Calculated properties

Formula; Space group; Case; Functional; Result
trigonal CsNaPuBr₆; P3̄1c, #163; -; r²SCAN+rVV10; saturation magnetization 0.13 T
rhombohedral SrLaAsSe; R3m, #160; substitutional nitrogen impurity at the selenium site, in the growth that favours it most; r²SCAN+rVV10 with HSE06 band edges; "formation energy at the VBM for charge state 0 1.72 eV; formation energy at the VBM for charge state -1 1.76 eV"